With HSE06, we obtain for PbVS3 (Cmc21) (spins alternating (100) planes) (remark: doubtful: it includes the strain energy of another functional's geometry) an energy relative to the ferromagnetic start of 11.35 meV per V atom.